DFT results

Q: What does DFT-r2SCAN give for AgIn₂NaTe₄ [I-42m, no. 121]?
A: The formation energy from the elements is -0.53 eV/atom.

Task: estimate the r2SCAN+U+rVV10 result for Br₅K₃Mn [I4/mcm, no. 140].
Answer: spacing between the uppermost valence band and the next one of like spin 0.08 eV

Q: What does DFT-r2SCAN give for a (10-11) slab of AlB2-type BaGa₂ (Ga termination above Ba)?
A: The surface energy γ is 0.66 J/m^2.

Task: estimate the DFT-r2SCAN result for AlMg₂Si [P2₁/m, no. 11].
Answer: absorption cross section per particle volume (C_abs/V) for a small sphere immersed in water, 400 to 700 nm 8.1 μm²/μm³ and absorption cross section per particle volume (C_abs/V) for a small sphere immersed in water, 700 to 1350 nm 3.8 μm²/μm³

Q: What does DFT-r2SCAN give for CaSn₇ [Fm-3m, no. 225]?
A: The computed E_gap with SO coupling is 0.00 eV.

Task: estimate the DFT-r2SCAN result for Al₄GaV₄ [I4/mmm, no. 139].
Answer: V 3d orbital occupancy per atom 4.0, V 3d-band center vs. E_F (occupied states) -1.89 eV, Ga 4s orbital occupancy per atom 1.0, Ga 4s-band center vs. E_F (occupied states) -7.48 eV, Ga 4p orbital occupancy per atom 2.4 and Ga 4p-band center vs. E_F (occupied states) -4.41 eV

Q: What does DFT-r2SCAN give for In₃Lu₃Se₄Te₂ [P1, no. 1]?
A: The atomic volume is 30.4 A^3/atom.

Q: What does r2SCAN+rVV10 give for InRhF6 [C2/m]?
A: The lattice vibrational free energy at 50 K is 55 meV per atom, the lattice vibrational free energy at 100 K is 53 meV per atom, the lattice vibrational free energy at 200 K is 40 meV per atom, the lattice vibrational free energy at 298 K is 19 meV per atom, the lattice vibrational free energy at 600 K is -83 meV per atom and the lattice vibrational free energy at 1000 K is -275 meV per atom.

Task: estimate the HSE06+BSE result for CH₆N₃O₄Re [P-1, no. 2] (at 4 GPa).
Answer: lowest direct exciton binding energy 1.531 eV, reflectance R at λ = 589 nm 9.659 % and refractive index at 589 nm 1.902

Task: estimate the DFT-HSE06 result for aluminum at the zinc position (AlZn) in CdSe₂Zn [Pmn2₁, no. 31].
Answer: ε(+/0) − E_v 1.83 eV and E_c − ε(+/0) 0.02 eV

Task: estimate the DFT-r2SCAN result for Hf₆O [P-31m, no. 162].
Answer: average interband contribution to Im(ε) in the 800–2500 nm range 32

Q: What does PET-OMat-S (machine-learned potential) give for Mg₂NiSi [P6₃/mmc, no. 194]?
A: The compression modulus is 79 GPa.

Task: estimate the r2SCAN+rVV10 result for C3H5CuN4S [P21/c].
Answer: S NQCC (absolute value) 35.3 MHz and highest S NQR frequency 19.5 MHz

Q: What does r2SCAN+rVV10 give for C9H11N3O2S [Cc]?
A: The distance to the convex hull is 220 meV per atom, the atomisation energy per atom is 4.73 eV/atom and the crystal density is 1.58 g/cm³.

Task: estimate the r2SCAN+rVV10 with HSE06 band edges result for CaSc₂O₄(100) on an Al₄SiC₄(10-10) substrate.
Answer: valence-band edge of CaSc₂O₄ above that of Al₄SiC₄ -2.45 eV and conduction-band edge of CaSc₂O₄ above that of Al₄SiC₄ 0.815 eV

Q: What does r2SCAN+rVV10 give for a PbFI/In2Se3-down van der Waals heterostructure?
A: The binding energy per unit area is 10.37 meV/Å², the vdW gap width is 3.68 Å and the interface dipole potential step is -0.061 eV.

Task: estimate the DFT-r2SCAN result for Ta₇W₅ [Cmmm, no. 65].
Answer: atomic volume 17.0 A^3/atom

Q: What does DFT-r2SCAN give for AlNiTa₂ [P4mm, no. 99]?
A: The average interband contribution to Im(ε) in the 800–2500 nm range is 45.

Q: What does DFT-r2SCAN give for YMoN3 [Cmcm] (at 600 K)?
A: The median v_g of heat-carrying phonons along the κ_max direction is 2.9 km s⁻¹ and the median lifetime of phonons carrying heat along the best-conducting direction is 4.4 ps.

Task: estimate the DFT-r2SCAN result for Ir₃MnY₂ [R-3m, no. 166] (remark: metallic, and in good metals electrons carry most of the heat).
Answer: B/G 2.31, speed of longitudinal sound waves 4.61 km s⁻¹, transverse sound velocity 2.42 km s⁻¹, average acoustic velocity 2.70 km s⁻¹, θ_D 309 K and κ_L,min 0.77 W m⁻¹ K⁻¹

Task: estimate the r2SCAN+SOC result for AgCl₆MgRh [P-31c, no. 163].
Answer: bandgap (r2SCAN, SOC included) 1.77 eV

Q: What does r2SCAN+SOC give for Mo2CoPt [Pmmm]?
A: The MAE per unit volume is 0.80 MJ/m³ and the magnetic anisotropy energy (MAE) is 0.28 meV per magnetic atom.

Q: What does r2SCAN+rVV10 give for non-crystalline (SiO₂)₀.₇₂₂(Na₂O)₀.₂₇₈ (remark: a learned potential made the glass)?
A: The constant-volume specific heat (harmonic approximation, 100 K) is 0.358 J/(g K), the constant-volume specific heat (harmonic approximation, 150 K) is 0.523 J/(g K), the constant-volume specific heat (harmonic approximation, 200 K) is 0.648 J/(g K), the constant-volume specific heat (harmonic approximation, 250 K) is 0.746 J/(g K), the constant-volume specific heat (harmonic approximation, 300 K) is 0.826 J/(g K) and the constant-volume specific heat (harmonic approximation, 400 K) is 0.944 J/(g K).

Task: estimate the r2SCAN+rVV10 result for a (001) slab of vanadium oxyphosphate [P4/n, no. 85] (O termination above V).
Answer: cleavage energy per unit area 37.5 meV/Å² and isotropic part of the surface stress tensor (positive for tension) 0.6 N/m